Calculated properties

We ran r²SCAN+SOC on RaHfS3 [Pm-3m] and found that its conduction spin splitting coefficient α is 0.00 eV Å.